rock-salt RbI [Fm-3m] was studied in DFT-LDA, where its volume of the conventional unit cell (Z = 4) equals 358.2 Å³.
Within r²SCAN, Al2InB3As6 [Cm] is found to have a volume of the conventional unit cell (24 atoms) of 457.5 Å³.
Within r2SCAN+rVV10, ErTmH2I4 [P-6m2] is found to have a volume of the conventional unit cell of 205.7 Å³ and a number of atoms in the cell of 8.
half-Heusler MgCuSb was studied in r²SCAN, where its volume of the conventional unit cell equals 237.0 Å³ and its number of formula units Z equals 4.
CrOF [Pmn21] was studied in GGA-PBE, where its volume of the conventional unit cell equals 64.50 Å³ and its number of atoms in the cell equals 6.
Ti3Rh4In [Pmma] was studied in r²SCAN, where its volume of the conventional unit cell (16 atoms) equals 243.0 Å³.
Within GGA-PBE, Si [Ia-3] is found to have a volume of the conventional unit cell (16 atoms) of 296.3 Å³.
MgSbSeSI [C2/m] was studied in r²SCAN, where its volume of the conventional unit cell equals 537.1 Å³ and its number of formula units Z equals 4.
Within r2SCANh, GaAlTe2 [I-42d] is found to have a volume of the conventional unit cell of 518.1 Å³ and a number of formula units Z of 4.
Within rVV10, ZrSe2I2 [C2/m] is found to have a volume of the conventional unit cell (20 atoms) of 657.9 Å³.
Within MACE-MPA-0 (machine-learned potential), Ni3Sn [Pmmn] is found to have a volume of the conventional unit cell of 103.5 Å³, a number of atoms in the cell of 8 and a volume per atom of 12.93 Å³.
Within r²SCAN, LiMg3La2Pd4 [C222] is found to have a volume of the conventional unit cell of 420.2 Å³ and a number of formula units Z of 2.
Within SevenNet-0 (machine-learned potential), SiWO4 [Cmmm] is found to have a volume of the conventional unit cell (12 atoms) of 119.1 Å³.
Tl2Au2HfSe4 [P42/nnm] was studied in r2SCAN+rVV10, where its volume of the conventional unit cell equals 487.6 Å³ and its number of formula units Z equals 2.
Within rVV10, NaSmP2S6 [P21/c] is found to have a volume of the conventional unit cell of 888.0 Å³ and a number of formula units Z of 4.
ordered Cd0.6Hg0.4Te [R3m] was studied in PET-OMat-S (machine-learned potential), where its volume of the conventional unit cell (hexagonal axes) equals 1099 Å³ and its number of atoms in the cell equals 30.
Within PBE0, BaCaSiO4 [P212121] is found to have a volume of the conventional unit cell (Z = 4) of 392.6 Å³.
Nb3Ir [Pm-3n] was studied in GGA-PBEsol, where its volume of the conventional unit cell equals 133.4 Å³ and its number of atoms in the cell equals 8.
Within SevenNet-0 (machine-learned potential), ordered NbW0.8Mo0.2 [P4/mmm] is found to have a volume of the conventional unit cell of 170.5 Å³, a number of atoms in the cell of 10 and a volume per atom of 17.05 Å³.
SnSO [P213] was studied in vdW-DF3-opt1, where its volume of the conventional unit cell (Z = 4) equals 189.9 Å³ and its volume per atom equals 15.83 Å³.
Within rigid-ion Morse (force field), MgGeO3 ilmenite is found to have a volume of the conventional unit cell (hexagonal axes, 30 atoms) of 297.8 Å³.
Within r²SCAN, Ti5NbO12 [C2/m] is found to have a volume of the conventional unit cell of 384.1 Å³ and a number of atoms in the cell of 36.
AuBiOTe [Cmme] was studied in OFR2, where its volume of the conventional unit cell equals 340.7 Å³ and its number of atoms in the cell equals 16.
BaPbMo2O6 [Fm-3m] was studied in PET-OMat-S (machine-learned potential), where its volume of the conventional unit cell equals 557.6 Å³ and its number of atoms in the cell equals 40.
Within DFT-LDA, Cl [R-3m] is found to have a volume of the conventional unit cell (hexagonal axes, 6 atoms) of 148.5 Å³.
Within GGA-PBEsol, WC-type TaC is found to have a volume of the conventional unit cell (2 atoms) of 22.68 Å³.
MnCrV4O12 [P1] was studied in r2SCAN+U, where its volume of the conventional unit cell (18 atoms) equals 241.9 Å³ and its volume per atom equals 13.44 Å³.
ZrNbPt12Sb2 [I4/mmm] was studied in GGA-PBEsol, where its volume of the conventional unit cell equals 514.5 Å³, its number of atoms in the cell equals 32 and its volume per atom equals 16.08 Å³.
Within DFT-LDA, L21 Pd2ZrAl is found to have a volume of the conventional unit cell (16 atoms) of 253.9 Å³.
ZrMoZn6 [P4/mmm] was studied in MACE-MPA-0 (machine-learned potential), where its volume of the conventional unit cell equals 127.2 Å³ and its number of formula units Z equals 1.
Cd5MgS5Se [P3m1] was studied in PET-OMAD-S (machine-learned potential), where its volume of the conventional unit cell equals 299.1 Å³ and its number of atoms in the cell equals 12.
Within r2SCAN+rVV10, AgBrCl6 [R-3] is found to have a volume of the conventional unit cell (hexagonal axes, 24 atoms) of 586.6 Å³.